Computed values

1. hexagonal Ni$_2$SbTe (P-6m2): r2SCAN meta-GGA magnetization M 0.00 Bohr magnetons per atom
2. Li6OsO6 (R-3): r2SCAN meta-GGA electron DOS effective mass 7.4 m₀, electron effective density of states (Nc) at 300 K 5e+20 per cm³, energy distance to the next-lowest conduction band with the same spin orientation 0.58 eV, hole mass 6.7 m₀, valence-band density-of-states effective mass 8.4 m₀, VB effective density of states at 300 K 6.1e+20 per cm³
3. orthorhombic AlYSr$_2$Te$_5$ (Cmc2$_1$), point defect $\mathrm{La_{Sr}}$, Wyckoff 4a (0, 0.12, 0), at the chemical potential limit that most favors the defect: r2SCAN+rVV10 with HSE06 band edges (remark: further charges may be stable) defect formation energy with E$_F$ halfway between the VBM and CBM -0.22 eV
4. orthorhombic AlZn$_5$Sc$_2$ (Amm2): r2SCAN meta-GGA ρ (I ∥ a) at 300 K 21 μΩ cm, electrical resistivity along the b axis at 300 K 26 μΩ cm, electrical resistivity along the c axis at 300 K 19 μΩ cm